When Ca2LaUO6 [Pc] is calculated with r2SCAN+U, the net magnetization is 0.10 Bohr magnetons per atom.

We ran BEEF-vdW on MnSbTe [P21/c, monoclinic] and found that its net magnetization is 0.48 Bohr magnetons per atom.